First-principles data

crystal; symmetry; theory; result
CaFe4Sb12; Im-3; r2SCAN+D4; "cell volume V 767.7 Å³; number of formula units Z 2"
TiGaGe; Cmcm; r2SCAN; cell volume V (12 atoms) 189.8 Å³
Pb2Ge5Si5; P3m1; PBEsol; "cell volume V 289.3 Å³; number of formula units Z 1"
NbWTe4; P2/m; r2SCAN+rVV10; cell volume V (6 atoms) 159.3 Å³
BaFe2PAs; Fmm2; r2SCAN-L; cell volume V (Z = 4) 373.5 Å³
CaCoGa5; P4/mmm; r2SCAN; cell volume V (7 atoms) 119.5 Å³
delafossite CuCoO2; R-3m; r2SCAN+U; "cell volume V (hexagonal axes) 118.1 Å³; number of atoms in the cell 12; volume per atom 9.840 Å³"
Y3RhPd2In2Sn; Amm2; PET-OMat-S (machine-learned potential); "cell volume V 392.9 Å³; number of atoms in the cell 18"